Calculated properties

r2SCAN run on stannite Cu₂ZnGeTe₄ finished: volume of the conventional unit cell (Z = 2) = 435.2 Å³
r2SCAN run on SrLaTiN₃ in C2/c finished: volume of the conventional unit cell (Z = 8) = 796.8 Å³
MACE-MPA-0 (machine-learned potential) run on CaOsO3 in I4/mcm finished: volume of the conventional unit cell (20 atoms) = 239.9 Å³
r2SCAN+U run on NaAgCu₂O₄ in P2/m finished: volume of the conventional unit cell (Z = 1) = 90.32 Å³
PBEsol run on CaZnO2 in Pnma finished: volume of the conventional unit cell = 187.7 Å³, number of formula units Z = 4
r2SCAN run on melilite-type Nd₂Be₂SiO₇ finished: volume of the conventional unit cell (Z = 2) = 271.9 Å³
LDA run on β-MoB finished: volume of the conventional unit cell (Z = 4) = 80.00 Å³
r2SCAN run on Ag3Cu2In in P-6m2 finished: volume of the conventional unit cell (6 atoms) = 98.43 Å³
AM05 run on MgZnSe2 in P3m1 finished: volume of the conventional unit cell = 100.8 Å³, number of formula units Z = 1
r2SCAN+rVV10 run on PbBi₂S₄ in C2/m finished: volume of the conventional unit cell = 736.4 Å³, number of formula units Z = 4
r2SCAN run on Sc6O in P-31m finished: volume of the conventional unit cell = 146.3 Å³, number of atoms in the cell = 7, volume per atom = 20.90 Å³
rev-vdW-DF2 run on 3R-InSe finished: volume of the conventional unit cell (hexagonal axes, 12 atoms) = 358.7 Å³